monoclinic Ag5Sr5Zn2 (space group C2/m) by r2SCAN meta-GGA → elastic modulus c11 51.5 GPa, elastic modulus c12 28.4 GPa, elastic modulus c13 24.3 GPa, elastic modulus c22 46.8 GPa, elastic modulus c23 29.7 GPa, elastic modulus c33 43.1 GPa
orthorhombic Ag3PSe4 (space group Pmn21) by r2SCAN meta-GGA → elastic modulus c11 62.2 GPa, elastic modulus c12 37.9 GPa, elastic modulus c13 22.7 GPa, elastic modulus c22 72.8 GPa, elastic modulus c23 34.9 GPa, elastic modulus c33 59.8 GPa
Ba4Ti3O10 (space group Fmm2) by r2SCAN meta-GGA → elastic modulus c44 62.6 GPa, elastic modulus c55 25.2 GPa, elastic modulus c66 63.6 GPa
orthorhombic Al6MgZn (space group Amm2) by r2SCAN meta-GGA → elastic modulus c11 118 GPa, elastic modulus c12 63.8 GPa, elastic modulus c13 66.3 GPa, elastic modulus c22 119 GPa, elastic modulus c23 55.4 GPa, elastic modulus c33 118 GPa
tetragonal In5Rh2Zn (space group P42/m) by r2SCAN meta-GGA → elastic modulus c11 155 GPa, elastic modulus c12 59.9 GPa, elastic modulus c13 72.7 GPa, elastic modulus c33 115 GPa, elastic modulus c44 55.3 GPa, elastic modulus c66 45.6 GPa
Sr4Pd3In (space group Pmm2) by r2SCAN meta-GGA → elastic modulus c11 50.8 GPa, elastic modulus c12 28.7 GPa, elastic modulus c13 27.0 GPa, elastic modulus c22 57.8 GPa, elastic modulus c23 30.3 GPa, elastic modulus c33 52.0 GPa
monoclinic Ac2CN2S2 (space group C2/m) by r2SCAN meta-GGA → elastic modulus c44 32.2 GPa, elastic modulus c55 42.9 GPa, elastic modulus c66 18.5 GPa, elastic modulus c15 -10.7 GPa, elastic modulus c25 -0.1 GPa, elastic modulus c35 3.0 GPa
Sc3Hf2Co2 (space group C2/m) by r2SCAN meta-GGA → elastic modulus c11 138 GPa, elastic modulus c12 59.7 GPa, elastic modulus c13 61.5 GPa, elastic modulus c22 151 GPa, elastic modulus c23 56.5 GPa, elastic modulus c33 139 GPa
Fe3Ni3Ga2 (space group Pmmm) by r2SCAN meta-GGA → elastic modulus c44 93.3 GPa, elastic modulus c55 133 GPa, elastic modulus c66 116 GPa
Ba7B4S13 (space group C2/c) by r2SCAN+rVV10 → elastic modulus c46 -0.6 GPa
C21H44LiN3Si2 (space group P1) by r2SCAN+rVV10 → elastic modulus c11 13.6 GPa, elastic modulus c12 7.5 GPa, elastic modulus c13 5.4 GPa, elastic modulus c22 18.0 GPa, elastic modulus c23 3.9 GPa, elastic modulus c33 17.5 GPa
orthorhombic GeIr2Mg2 (space group Immm) by r2SCAN meta-GGA → elastic modulus c11 249 GPa, elastic modulus c12 141 GPa, elastic modulus c13 89.2 GPa, elastic modulus c22 341 GPa, elastic modulus c23 62.9 GPa, elastic modulus c33 135 GPa
tetragonal Ga4Sb2SnTe (space group I-42m) by r2SCAN+rVV10 → elastic modulus c11 79.0 GPa, elastic modulus c12 38.0 GPa, elastic modulus c13 36.3 GPa, elastic modulus c33 79.4 GPa, elastic modulus c44 38.5 GPa, elastic modulus c66 40.0 GPa
TaTe4I (space group P-1) by r2SCAN+rVV10 → elastic modulus c11 84.3 GPa, elastic modulus c12 9.8 GPa, elastic modulus c13 8.1 GPa, elastic modulus c22 25.4 GPa, elastic modulus c23 17.6 GPa, elastic modulus c33 31.5 GPa
triclinic C12H18N2O3S (space group P-1) by r2SCAN+rVV10 → elastic modulus c24 -4.8 GPa, elastic modulus c25 1.6 GPa, elastic modulus c26 -3.9 GPa, elastic modulus c34 -1.8 GPa, elastic modulus c35 -0.3 GPa, elastic modulus c36 0.9 GPa
orthorhombic CrGeZr (space group Pnma) by r2SCAN meta-GGA → elastic modulus c11 229 GPa, elastic modulus c12 92.5 GPa, elastic modulus c13 57.6 GPa, elastic modulus c22 164 GPa, elastic modulus c23 86.8 GPa, elastic modulus c33 232 GPa